PET-MAD-S 1.6 (machine-learned potential) run on CdCo2O4 in Pmmn, no. 59 finished: volume of the conventional unit cell = 295.7 Å³, number of atoms in the cell = 28
LDA run on GaAlAsSb in P3m1, no. 156 finished: volume of the unit cell (4 atoms) = 99.97 Å³
RPBE run on wurtzite GaAs in P6_3mc, no. 186 finished: volume of the unit cell (4 atoms) = 100.1 Å³
MACE-MPA-0 (machine-learned potential) run on HfZrGe2O8 in Cm, no. 8 finished: cell volume V = 304.5 Å³, number of formula units Z = 2
PBE+U run on TmEuB12 in P4/mmm, no. 123 finished: cell volume V (Z = 1) = 140.4 Å³
SevenNet-0 (machine-learned potential) run on Nb6MoCo5 in Immm finished: unit-cell volume = 361.2 Å³, number of atoms in the cell = 24, volume per atom = 15.05 Å³
PET-OMat (a learned potential that was trained on PBE), at its own relaxed structure and not DFT's run on zinc-blende BP in F-43m, no. 216 finished: volume of the unit cell (8 atoms) = 93.92 Å³
r²SCAN+U run on cubic FeV2O4 finished: unit cell volume = 609.3 Å³, number of formula units Z = 8, volume per atom = 10.88 Å³
r²SCAN+rVV10 run on MoIn31P32 in P-43m, no. 215 finished: unit cell volume (64 atoms) = 1622 Å³
PBE run on GaAl2As3 in I-4m2, no. 119 finished: cell volume = 283.8 Å³, number of atoms in the cell = 12
rev-vdW-DF2 run on tetragonal PbTiO3 in P4mm, no. 99 finished: cell volume V = 64.90 Å³, number of atoms in the cell = 5, volume per atom = 12.98 Å³
LDA run on HgIn2Se2Te2 in C2 finished: unit cell volume = 429.7 Å³, number of formula units Z = 2